Simulation summary

crystal	space group	method	remark	result
In₂GaAlP₃Sb	Cm	LDA	-	cell volume 387.2 Å³; number of formula units Z 2; volume per atom 24.20 Å³
Sn₂Ge₅Si	I4̄2m	PET-OMAD-S (machine-learned potential)	-	cell volume 401.9 Å³; number of atoms in the cell 16; volume per atom 25.12 Å³
Rb₂PtAu₂	Cmcm	r2SCAN	-	cell volume (20 atoms) 569.8 Å³
cobalt orthovanadate	Cmce	r2SCAN+U	-	cell volume (Z = 4) 575.1 Å³
Zr₃Al₂	P4₂/mnm	PBEsol	-	cell volume (Z = 4) 398.5 Å³
ZrTaCoSi₂	F222	HSE06	doubtful	cell volume (Z = 4) 320.1 Å³; volume per atom 16.01 Å³
Y₄NbN₅	I4	r2SCAN	-	cell volume (20 atoms) 273.1 Å³
Pd9AgAu2	P-3m1	PET-OMat-S (machine-learned potential)	-	cell volume 190.8 Å³; number of formula units Z 1
antifluorite lithium oxide	-	HSEsol	-	cell volume (Z = 4) 93.24 Å³
Cr₂IrSe₅	C2/c	r2SCAN+rVV10	-	cell volume (Z = 4) 592.3 Å³; volume per atom 18.51 Å³
AgCd₂AlS₄	I4̄2m	r2SCAN+D4	-	cell volume 367.8 Å³; number of formula units Z 2
MgHg₃Se₂Te₂	Cmmm	BEEF-vdW	-	cell volume 441.4 Å³; number of formula units Z 2; volume per atom 27.59 Å³
Ni4N	Pm-3m	SevenNet-0 (machine-learned potential)	-	cell volume (Z = 1) 51.15 Å³
BaAuMg2Si	I4mm	WC	-	cell volume (10 atoms) 239.7 Å³
FeIn4Si5	P3m1	r2SCAN	-	cell volume (80 atoms) 1675 Å³; volume per atom 20.94 Å³
CoAuSn₂	P3̄m1	PBE	-	cell volume 81.16 Å³; number of formula units Z 1
MgZrN₂	P3m1	HSE06	-	cell volume 50.36 Å³; number of atoms in the cell 4; volume per atom 12.59 Å³
MgHg3S3Te	Pmn21	PBEsol	-	cell volume 427.6 Å³; number of formula units Z 2
CaZnMg₂O₄	Pmm2	LDA	-	cell volume (Z = 1) 81.03 Å³
Mg4Cu3Zn11	P-1	r2SCAN	-	cell volume (18 atoms) 267.3 Å³
MoCo₃Si₄	R3	GFN1-xTB (tight binding)	-	cell volume (hexagonal axes, Z = 3) 312.9 Å³
K₄Ge(P₂S₆)₂	C2/c	RPBE	it relaxed far from the starting structure	cell volume 2898 Å³; number of formula units Z 4
Pd₂Te₃	R3̄m	r2SCAN+rVV10	-	cell volume (hexagonal axes, Z = 6) 708.9 Å³
TiSe2	C2/m	r2SCAN	-	cell volume 615.8 Å³; number of formula units Z 8
CoRuAlSi	Pmmm	r2SCAN	-	cell volume (Z = 3) 142.6 Å³; volume per atom 11.88 Å³
NaSn₂Br₅	P2₁/m	r2SCAN+rVV10	-	cell volume 521.4 Å³; number of formula units Z 2
WRh	P4/mmm	PBEsol	-	cell volume (Z = 1) 28.91 Å³
Tl₂AgSbS₄	C2/c	r2SCAN+rVV10	-	cell volume (32 atoms) 863.0 Å³; volume per atom 26.97 Å³
Cd₂MgTe₃	I4̄m2	r2SCAN+rVV10	-	cell volume (Z = 2) 411.2 Å³; volume per atom 34.27 Å³
indium telluride chloride	Pmmn	optB86b-vdW	-	cell volume 182.2 Å³; number of atoms in the cell 6
Ta₂Sn	P6₃/mmc	PBEsol	-	cell volume (6 atoms) 111.2 Å³
Ti₅Cu₂Ni	I4/mmm	EAM (force field)	-	cell volume (Z = 2) 247.1 Å³; volume per atom 15.45 Å³